DFT results

r²SCAN+rVV10 gives trigonal ZnGa2HfS6 (P-3m1, No. 164) a cell volume V of 208.2 Å³ and a number of formula units Z of 1.
PET-OMAD-S (machine-learned potential) gives rhombohedral ordered Rb0.5NaLi1.5P (R-3m, No. 166) a cell volume V (hexagonal axes, 24 atoms) of 546.0 Å³.
PET-MAD-S 1.6 (machine-learned potential) gives hexagonal K3Cl2Br (P-6m2, No. 187) a cell volume V (Z = 1) of 196.7 Å³.
DFT (PBEsol) gives Ti3Sb4 (I4/mmm) a cell volume V (14 atoms) of 281.9 Å³ and a volume per atom of 20.13 Å³.
r²SCAN+rVV10 gives tetragonal Al5As4P (I-4m2, No. 119) a cell volume V of 441.0 Å³, a number of formula units Z of 2 and a volume per atom of 22.05 Å³.
BLYP predicts that hexagonal ordered Ba0.5Sr0.5 (P-6m2, No. 187) has a cell volume V (2 atoms) of 109.5 Å³ and a volume per atom of 54.73 Å³.
DFT-LDA predicts that rhombohedral ZrSn5N8 (R-3m, No. 166) has a cell volume V (hexagonal axes, Z = 3) of 540.5 Å³.
MS-PBEl gives tetragonal Ba4BiTe2I (I4/mmm, No. 139) a cell volume V (Z = 2) of 739.3 Å³ and a volume per atom of 46.21 Å³.